Simulation summary

Sr2Sn3O8 (C2/m) by r²SCAN -> cell volume V 388.4 Å³, number of atoms in the cell 26, volume per atom 14.94 Å³
monoclinic BaAu2BiSb (P2_1/m, no. 11) by r2SCAN+rVV10 -> conventional cell volume 273.8 Å³, number of formula units Z 2
VNiGe (P21/m) by r2SCAN+rVV10 -> cell volume V (6 atoms) 74.59 Å³
hexagonal TiLi2 (P6/mmm, no. 191) by HSE06 -> cell volume 50.25 Å³, number of atoms in the cell 3, volume per atom 16.75 Å³
orthorhombic BaSr3Sn2O8 (Amm2, no. 38) by PBEsol -> cell volume V 424.7 Å³, number of formula units Z 2, volume per atom 15.17 Å³
tetragonal Hg6S5Se (P-4m2, no. 115) by PET-OMAD-S+D3(BJ) (machine-learned potential) -> unit cell volume (12 atoms) 301.1 Å³
rhombohedral Ti2Mn3Ge (R-3m, no. 166) by r²SCAN -> conventional cell volume (hexagonal axes) 256.5 Å³, number of atoms in the cell 18, volume per atom 14.25 Å³
tetragonal Pb4MgSeTe4 (I4/mmm, no. 139) by SCAN+rVV10 -> cell volume 637.0 Å³, number of formula units Z 2
rhombohedral ordered Al0.2Ga0.8P0.6As0.4 (R3m, no. 160) by PBEsol -> unit cell volume (hexagonal axes) 634.7 Å³, number of atoms in the cell 30, volume per atom 21.16 Å³
HfZr5GaBi2 (Amm2) by PBEsol -> unit cell volume 395.9 Å³, number of atoms in the cell 18
cubic LaNi4Ag (F-43m, no. 216) by r²SCAN -> volume of the unit cell 355.0 Å³, number of atoms in the cell 24
V2AlC MAX phase (P63/mmc) by r²SCAN -> unit-cell volume (8 atoms) 94.61 Å³
Co2PdNi2 (R-3m) by PBEsol -> cell volume V (hexagonal axes) 170.9 Å³, number of atoms in the cell 15, volume per atom 11.39 Å³
monoclinic ordered Sc0.25In0.25Al0.5N (Pm, no. 6) by PBE -> cell volume V (8 atoms) 101.9 Å³
cubic Ag3VTe4 (P-43m, no. 215) by LDA -> unit cell volume 232.3 Å³, number of formula units Z 1
monoclinic InGaAl2Sb4 (Pm, no. 6) by PBEsol -> cell volume V 243.1 Å³, number of formula units Z 1, volume per atom 30.39 Å³